- VLaSi3 (space group No. 194): DFT-r2SCAN energy of formation -0.62 eV/atom
- Pt2Te4Cl (space group No. 166): r2SCAN+rVV10 interband ε2 (3 eV) 14, interband ε2 (5 eV) 6.5
- Ga2Ni (100) surface (space group No. 139), no spin: r2SCAN+rVV10 surface energy 1.54 J/m2
- TaRu2Pd (space group P4/mmm): DFT-r2SCAN wavelength (dip in reflectance) 740 nm, reflectance (dip in reflectance) 56 %
- C4H8N6 (space group No. 14): r2SCAN+rVV10 hole mass (along b) 2.9 m_e, hole mass (at 2° from the normal to the bc plane) 12 m_e, hole mass (at 2° from c) 22 m_e
- amorphous La54Y24Al22 oxynitride with 48% N: r2SCAN+rVV10 (remark: a learned potential made the glass) electronic dielectric constant 5.35, static dielectric constant 25.8
- ordered AgTe0.5S0.5 (100) surface (space group No. 36), 4.4 Å film: HSE12s calculated smallest direct gap 2.167 eV
- RuNiY2 (space group No. 225): DFT-r2SCAN absorption of a small sphere in water (400 to 700 nm) 19 μm²/μm³, absorption of a small sphere in water (700 to 1350 nm) 6.0 μm²/μm³
- VKRb2Cl6 (space group No. 12): r2SCAN+U+rVV10 site moments (V) 1.75 μB
- BiMg2O2(PO4) (space group Pnma), Mg vacancy, site 4c at 0.41 0.25 0.8: r2SCAN with HSE06 band edges (remark: further charges may be stable) unpaired electrons (charge +2) 2, unpaired electrons (charge -1) 1, unpaired electrons (charge -2) 0.00
- Ce2SbO2 (space group P-3m1): DFT-r2SCAN energy of formation -2.80 eV/atom
- CaF2-type Al2Pt: HSE12s density of states within about 0.2 eV of the Fermi level 0.331 states/eV per atom, mean Fermi velocity 11.93 10⁵ m/s
- ZnPtY2 (space group No. 38): DFT-r2SCAN electrons per atom (filled shells, Y 4d) 2.2, band centre from the Fermi level (filled shells, Y 4d) -2.09 eV, electrons per atom (filled shells, Pt 5d) 9.0, band centre from the Fermi level (filled shells, Pt 5d) -3.51 eV, electrons per atom (filled shells, Zn 3d) 9.9, band centre from the Fermi level (filled shells, Zn 3d) -7.45 eV
- Zn2CdMgS4 (space group No. 121), +0.75% uniaxial strain along [110]: DFT-PBEsol lowest optical phonon at the zone centre (negative if imaginary) 73.94 cm⁻¹, mean electronic relative permittivity 5.587, long-wavelength refractive index (mean over directions) 2.364
- HfSrGe2O7 (space group No. 5): r2SCAN shifted to the HSE06 gap onset of direct absorption at 1 per μm 5.84 eV, calculated onset above band gap 0.15 eV, onset of direct absorption at 10 per μm 6.77 eV, direct absorption at 589 nm 0.00 per μm, efficiency of an ideal solar cell 0.5 μm thick by direct absorption 0.0 %
- TmK3Si2O7 (space group No. 193): DFT-r2SCAN mean Bader basin volume (K) 19.3 Å³, mean Bader basin volume (Tm) 12.5 Å³, mean Bader basin volume (Si) 2.8 Å³, mean Bader basin volume (O) 16.7 Å³
- Ra2In2O5 (space group Ima2), F on O's site, site 8c at 0.01 0.75 0.25: r2SCAN with HSE06 band edges transition level above valence band (+1/0) 1.87 eV, transition level below conduction band (+1/0) 0.01 eV
- Lu5Ge3 (space group P63/mcm): RPBE lattice constant a 8.370 Å, lattice constant c 6.294 Å; vs expt.: a = 8.24, c = 6.17 Å (hexagonal)
- La2NiIrGa (space group P4/nmm): DFT-r2SCAN permittivity at 633 nm (ε1) -1.4, permittivity at 633 nm (ε2) 21
- Ni2S (space group No. 15): DFT-r2SCAN plasma frequency 3.84 eV, rms Fermi velocity 3.37 ×10⁵ m/s, resistivity times mean free path 11.8 ×10⁻¹⁶ Ω m², lowest plasma frequency 3.36 eV, highest plasma frequency 4.16 eV, resistivity times mean free path along best axis 9.87 ×10⁻¹⁶ Ω m²
- CaNiTiP3O12 (space group No. 161): r2SCAN+U mean Bader basin volume (Ca) 13.2 Å³, mean Bader basin volume (Ni) 7.8 Å³, mean Bader basin volume (Ti) 6.8 Å³, mean Bader basin volume (P) 2.8 Å³, mean Bader basin volume (O) 15.7 Å³
- La4CS3 (space group P2/c): DFT-r2SCAN (remark: metallic, and in good metals electrons carry most of the heat) bulk over shear modulus 1.79, longitudinal sound speed 5.13 km/s, transverse sound speed 2.90 km/s, mean sound speed 3.23 km/s, Debye temperature 330 K, minimum lattice thermal conductivity 0.72 W/(m K)
- Ag6Au2Fe (space group No. 12): MACE-MPA-0 (machine-learned potential) lowest optical phonon at the zone centre (negative if imaginary) 60.34 cm⁻¹
- Pt3Tc deposited on amorphous Al2O3: r2SCAN with HSE06 band edges (remark: a learned potential made the glass; doubtful) hole barrier 3.27 eV